Simulation summary

Calculations on BaSrCa2Pd [No. 123] with r2SCAN meta-GGA yield a nearest-neighbour Ca–Pd distance of 2.93 Å, a nearest-neighbour Ba–Pd distance of 3.09 Å and a nearest-neighbour Ba–Sr distance of 4.14 Å.

With r2SCAN meta-GGA, we obtain for Mn2CrSi [Fm-3m] a nearest-neighbour Mn–Cr distance of 2.60 Å and a nearest-neighbour Mn–Si distance of 2.60 Å.

With r2SCAN meta-GGA, we obtain for CrCo7 [No. 187] a D(E_F) of 0.80 per eV per atom.

Calculations on YNb3Fe8 [No. 156] with HSE06 hybrid DFT yield a highest spin magnetic moment among all atomic sites of 3.024 μB.